## Ca$_2$SrTe$_3$ (P$\bar{3}$m1, No. 164), (10$\bar{1}$0) facet, 11.8 Å thick film
HSE12s+SOC results
E$_{vac}$ − E$_{CBM}$: 2.93 eV

## GaB$_3$N$_3$P (P3m1, No. 156), (11$\bar{2}$0) facet, 4.3 Å thick film
GGA-PBEsol results
E$_{vac}$ − E$_{CBM}$: 4.71 eV

## fluorite-type barium difluoride, (110) facet, outermost layer a half layer of BaF$_2$, subsurface BaF$_2$, from the bulk band edges
HSE results
E$_{vac}$ − E$_{CBM}$: -0.47 eV

## CuAg$_2$PSe$_4$ (I$\bar{4}$, No. 82), (001) facet, outermost layer Ag (out of AgCu), subsurface 2 Se, from the bulk band edges
HSE results
E$_{vac}$ − E$_{CBM}$: 4.06 eV

## IrCuS$_2$ (P2$_1$/m, No. 11), (010) facet, 12.5 Å thick film
HSE results
E$_{vac}$ − E$_{CBM}$: 4.63 eV

## Ba$_2$Ge$_2$Te$_5$ (Pna2$_1$, No. 33), (100) facet, outermost layer 2 Te, subsurface Ba, from the bulk band edges
HSE results
E$_{vac}$ − E$_{CBM}$: 3.26 eV

## CoNa₅O₂S (P4/mmm), (100) slab, top layer Na₃CoO₂, then Na₂S, from the bulk band edges
HSE results
E$_{vac}$ − E$_{CBM}$: 1.74 eV

## tetrapotassium cadmium hexachloride (R$\bar{3}$c, No. 167), (10$\bar{1}$1) facet, outermost layer K, subsurface Cl, from the bulk band edges
r2SCAN+rVV10 results
E$_{vac}$ − E$_{CBM}$: 1.94 eV

## NiK$_2$O$_2$ (I4/mmm, No. 139), (110) facet, outermost layer NiK2O2, subsurface NiK2O2, from the bulk band edges
HSE results
E$_{vac}$ − E$_{CBM}$: 1.37 eV

## CaPb2Te3 (P-3m1), (10-10) surface, 11.8 Å film
LDA results
E$_{vac}$ − E$_{CBM}$: 4.32 eV

## calcium D-gluconate (C2, No. 5), (201) facet, outermost layer H (out of HO), subsurface O, HO (out of H$_3$O), H$_2$C$_2$, 2 H (out of H$_3$O), HC$_2$, O (out of HO) and O, from the bulk band edges
HSE results
E$_{vac}$ − E$_{CBM}$: 1.85 eV

## RuSeTe (P21/c), (010) surface, 12.3 Å film
MGGAC results
E$_{vac}$ − E$_{CBM}$: 4.57 eV

## Pb5CdS6 (C2/m), (010) surface, 6.2 Å film
HSE results
E$_{vac}$ − E$_{CBM}$: 4.21 eV

## In$_4$CuAg$_3$Te$_8$ (P$\bar{4}$, No. 81), (110) facet, outermost layer AgCuIn$_2$Te$_4$, subsurface Te, from the bulk band edges
HSE results
E$_{vac}$ − E$_{CBM}$: 4.42 eV

## SnCsSb (C2/m, No. 12), (110) facet, 8.4 Å thick film
r2SCAN+SOC results
E$_{vac}$ − E$_{CBM}$: 3.13 eV

## ZnCd$_2$MgSe$_4$ (P3m1, No. 156), (11$\bar{2}$0) facet, 10.5 Å thick film
GGA-PBEsol results
E$_{vac}$ − E$_{CBM}$: 4.12 eV